Computed values

- ZrN in P63/mmc, hexagonal: DFT (PBEsol) unit cell volume (Z = 2) 47.20 Å³